Simulation summary

Within r²SCAN+U, Sr2FeAsO6 [Fm-3m] is found to have a volume of 11.4 Å³/atom.
Within DFT (r2SCAN), orthorhombic As3 Au4 Ca4 P1 [No. 42] is found to have a volume of 22.3 Å³/atom.
F-43m GaSb(100) on P4/nmm SnO(001) was studied in r²SCAN+rVV10 with HSE06 band edges, where its hole barrier from GaSb into SnO equals 0.53 eV and its electron barrier from SnO into GaSb equals 0.90 eV.
YAu2Al2 [I4/mmm] was studied in DFT (r2SCAN) (remark: metallic, and in good metals electrons carry most of the heat), where its electronic contribution to the thermal conductivity at room temperature (Wiedemann–Franz law) equals 46 W m-1 K-1, its B/G equals 3.33, its compressional wave velocity equals 4.17 km/s, its speed of sound (transverse waves) equals 1.93 km/s, its average speed of sound equals 2.18 km/s, its ΘD equals 240 K and its minimum lattice thermal conductivity κ_min equals 0.61 W m-1 K-1.
K6MgCl8 [Cmce] was studied in DFT (r2SCAN), where its volume equals 29.7 Å³/atom.
The random-alloy phase of Mo(Se1−xTex)2 (x = 0.6335) [No. 194] was studied in r²SCAN+rVV10, where its ΔEf equals -0.46 eV/atom.
Within DFT (r2SCAN), hexagonal Al2 Pt3 Zr1 [No. 194] is found to have a ΔEf of -1.18 eV/atom.
Within BEEF-vdW, CaZn5O6 [C222] is found to have a hole effective mass (harmonic mean over directions) of 1.077 m_0.
Within HSE06 + SOC, rhombohedral As2 Ge3 Se6 [No. 166] is found to have an intrinsic a-axis thermopower at 600 K of 35 μV K⁻¹ and an intrinsic a-axis thermopower at 900 K of 14 μV K⁻¹.
Bi2Se3O10 (110) covered by Nb4AlC3 (0001), coincidence cell 2 was studied in r²SCAN+rVV10, where its shortest interatomic distance across the interface equals 1.92 Å and its dipole potential step across the interface equals -0.146 eV.
orthorhombic Cu5 Ge3 Sr2 [No. 72] was studied in DFT (r2SCAN), where its Sr 4d contribution to N(EF) in states per eV per Sr atom equals 0.41, its Cu 3d contribution to N(EF) in states per eV per Cu atom equals 0.12, its Ge 4s contribution to N(EF) in states per eV per Ge atom equals 0.035 and its Ge 4p contribution to N(EF) in states per eV per Ge atom equals 0.52.
monoclinic Ca3 La2 Si4 [No. 14] was studied in DFT (r2SCAN), where its elastic constant C44 equals 47.4 GPa, its elastic constant C55 equals 48.8 GPa, its elastic constant C66 equals 49.9 GPa, its elastic constant C15 equals -9.9 GPa, its elastic constant C25 equals -0.6 GPa and its elastic constant C35 equals -11.7 GPa.
A Bi monovacancy in trigonal Bi2 Ca1 Mg2 [No. 164] was studied in r²SCAN+rVV10 with HSE06 band edges, where its ZPL for capture of a valence-band hole (initial charge state 0) equals 0.74 eV, its relaxation energy for hole capture in charge state 0 equals 0.28 eV, its ⟨ħω⟩ (h⁺ capture, initial q = 0) equals 19 meV, its lower bound on the HR factor for hole capture at charge 0 equals 14.5, its ΔEb (classical, nonradiative hole capture, q = 0) equals 0.19 eV and its peak emission energy Eem for hole capture at charge 0 (if radiative) equals 0.46 eV.
tetragonal Ga1 Mo1 Ti1 [No. 139] was studied in DFT (r2SCAN), where its Vzz at the Ti nucleus equals -2.60 ×10²¹ V/m², its EFG asymmetry parameter η at the Ti site equals 0.00, its absolute value of eQV_zz/h at the titanium nucleus equals 15.5 MHz, its max. NQR freq. (Ti) equals 3.33 MHz, its Vzz at the Mo nucleus equals -4.23 ×10²¹ V/m² and its EFG asymmetry parameter η at the Mo site equals 0.20.
SrI2-type CaCl2 was studied in DFT (r2SCAN), where its m*h,a equals 4.9 m_0, its hole effective mass along [001] equals 5.2 m_0 and its hole eff. mass (b direction) equals 22 m_0.
tetragonal B1 Ir2 Mg1 Ni1 [No. 123] was studied in DFT (r2SCAN), where its electronic density of states N(EF) with SO coupling equals 0.33 per eV per atom and its cohesive energy with SOC equals 5.35 eV/atom.